First-principles data

Sc3Sb2S (space group P-3m1), (11-20) surface, 3.9 Å film by HSE06 => calculated energy gap 0.0 eV